DFT results

Ba4TlN2 (R-3m)
functional: rev-vdW-DF2
total magnetic moment: 0.00 μB per formula unit

Ti4SiC2 (Cmcm, #63)
functional: DFT-r2SCAN
magnetic moment: 0.00 μB per formula unit

W3MnNi2C (Fd-3m, #227)
functional: DFT-PBE
remark: another spin order may be lower
total magnetic moment per formula unit: 1.94 μB

Ti4OsBi2 (I4/mcm)
functional: DFT-PBEsol
magnetic moment: 0.00 μB per formula unit